Simulation summary

We ran r²SCAN+rVV10 with HSE06 band edges on a silver hexafluoroantimonate (110)/Ga₂AsP(112) [zincblende (110)] stack and found that its hole barrier from the film into the substrate is -2.46 eV and its electron barrier from the substrate into the film is -0.88 eV.

We ran r²SCAN+rVV10 with HSE06 band edges on a triclinic HZO(110) [baddeleyite (110)]/CaGe₂O₅(10-1) stack and found that its hole barrier from the film into the substrate is -0.55 eV and its electron barrier from the substrate into the film is 0.15 eV.

When a lanthanum yttrium oxide (001)/TmNiSb(110) stack is calculated with r²SCAN+rVV10 with HSE06 band edges (remark: 4f levels left out), the hole barrier from the film into the substrate is -2.93 eV and the electron barrier from the substrate into the film is 3.04 eV.

When a Si₃Ge(110) [diamond structure (100)]/PZT 50/50 (100) [perovskite (110)] stack, fit 2 is calculated with r²SCAN+rVV10 with HSE06 band edges, the hole barrier from the film into the substrate is 2.74 eV.